Simulation summary

orthorhombic beryllium silicon nitride; DFT-r2SCAN; temperature derivative of the valence band maximum energy at 300 K without thermal expansion 0.15 meV/K; shift of the valence band top due to zero-point vibrations in a fixed cell 245 meV; phonon-induced shift of the valence band top at T = 300 K in a fixed cell 262 meV
palladium thiophosphate (Pd₃P₂S₈) (P-3m1, trigonal); DFT-r2SCAN; temperature coefficient of the conduction band edge at 300 K (fixed lattice) -0.25 meV/K; conduction band edge shift due to zero-point motion in a fixed cell -50 meV; fixed-lattice ΔE_CBM(300 K) -99 meV
wurtz-stannite Cu₂MgSiS₄; DFT-r2SCAN; temperature derivative of the valence band maximum energy at 300 K without thermal expansion 0.06 meV/K; shift of the valence band top due to zero-point vibrations in a fixed cell 41 meV; phonon-induced shift of the valence band top at T = 300 K in a fixed cell 47 meV
anhydrous cadmium sulfate (CdSO₄) (Cmcm, orthorhombic); DFT-r2SCAN; temperature derivative of the valence band maximum energy at 300 K without thermal expansion 0.55 meV/K; shift of the valence band top due to zero-point vibrations in a fixed cell 295 meV; phonon-induced shift of the valence band top at T = 300 K in a fixed cell 400 meV
orthorhombic perovskite barium metatitanate; DFT-r2SCAN; temperature coefficient of the conduction band edge at 300 K (fixed lattice) 0.00 meV/K; conduction band edge shift due to zero-point motion in a fixed cell -176 meV; fixed-lattice ΔE_CBM(300 K) -162 meV